First-principles data

* GdPa2Sb3 (P63/mmc): GGA-PBE unit-cell volume 363.5 Å³, number of formula units Z 2
* TiBa4SiO8 (F222): r²SCAN unit-cell volume (56 atoms) 2887 Å³
* Sr2LaNbO6 (C2/m): vdW-DF2 unit-cell volume (20 atoms) 322.9 Å³
* Hf2MoAg (Fm-3m): PET-OMAD-S (machine-learned potential) unit-cell volume (16 atoms) 289.9 Å³
* ZnHgSSe (Pmm2): GGA-PBE unit-cell volume 100.5 Å³, number of atoms in the cell 4
* PtMoW2 (R-3m): MACE-MPA-0 (machine-learned potential) unit-cell volume (hexagonal axes, Z = 3) 191.6 Å³
* Cu4Ru3 (R3m): r²SCAN unit-cell volume (hexagonal axes, 21 atoms) 265.5 Å³
* AgSbS2 (Fd-3m): r²SCAN unit-cell volume (Z = 16) 1364 Å³
* Dy3ScS6 (Ia-3): r²SCAN unit-cell volume (80 atoms) 1950 Å³
* TaV5 (C2/m): r2SCAN+D3(BJ) unit-cell volume 166.0 Å³, number of atoms in the cell 12
* TiTa2Au (P4/nmm): r²SCAN unit-cell volume (8 atoms) 139.4 Å³
* Zn2Hg2S3Se (P3m1): GGA-PBEsol unit-cell volume 184.2 Å³, number of formula units Z 1
* Ni2Cu2TeO6 (C2/m): PET-OMat-S (machine-learned potential) unit-cell volume 253.1 Å³, number of formula units Z 2
* Pu3K5O12 (P-62m): r²SCAN unit-cell volume (Z = 1) 340.6 Å³
* LiZnAsO4 (R3): r2SCAN+rVV10 unit-cell volume (hexagonal axes, Z = 18) 1583 Å³
* SnNbTa2S8 (Pmm2): r2SCAN+D3(BJ) unit-cell volume 245.6 Å³, number of atoms in the cell 12, volume per atom 20.47 Å³
* ZnCu2Ba (R-3m): r²SCAN unit-cell volume (hexagonal axes) 267.5 Å³, number of atoms in the cell 12
* Sn2Ca2Ba2As3P (Cm): MACE-MPA-0 (machine-learned potential) unit-cell volume (20 atoms) 608.4 Å³
* NiCoLa2C (P4/mmm): r2SCAN+rVV10 unit-cell volume 97.88 Å³, number of atoms in the cell 5, volume per atom 19.58 Å³
* Sn3Hf5 (P6_3/mcm): HSE06 unit-cell volume (16 atoms) 347.5 Å³
* LiI (Fm-3m): r2SCAN+rVV10 unit-cell volume (8 atoms) 212.2 Å³, volume per atom 26.52 Å³
* InS (P6_3/mmc): r2SCAN+D3(BJ) unit-cell volume 211.9 Å³, number of formula units Z 4
* Sr2ZrLaO6 (Fm-3m): MACE-MPA-0 (machine-learned potential) unit-cell volume (Z = 4) 684.2 Å³
* Zn2InZr (P4/mmm): LAK unit-cell volume (Z = 1) 76.94 Å³, volume per atom 19.24 Å³
* GeSi3 (Cm): Tersoff (force field) unit-cell volume 495.4 Å³, number of formula units Z 6
* ceria (CeO2): PBE+D3 unit-cell volume (12 atoms) 160.3 Å³
* AlInLi2 (R-3m): r²SCAN unit-cell volume (hexagonal axes) 425.5 Å³, number of formula units Z 6
* Mg2BaS3 (Immm): HSE06 unit-cell volume 276.4 Å³, number of formula units Z 2, volume per atom 23.03 Å³
* HfZrNb2O8 (P2): GGA-PBEsol unit-cell volume 143.8 Å³, number of formula units Z 1, volume per atom 11.98 Å³
* ScAgSe2 (P-3m1): PET-OMAD-S (machine-learned potential) unit-cell volume (4 atoms) 83.14 Å³
* BiIn2Sb (P-4m2): PBEsol+D3 unit-cell volume 140.6 Å³, number of formula units Z 1
* Ir3CsO6 (P6_3/m): r²SCAN unit-cell volume 357.8 Å³, number of atoms in the cell 20, volume per atom 17.89 Å³